DFT results

At the GGA-PBEsol level, CrW3Sb8 (P422) (remark: not the ground state) shows a magnetic moment per formula unit of 2.15 μB.
At the GGA-PBEsol level, trigonal strontium niobium iron sulfide Sr3NbFe2S9 (P-3m1, No. 164) (remark: another spin order may be lower) shows a magnetic moment per formula unit of 6.47 μB.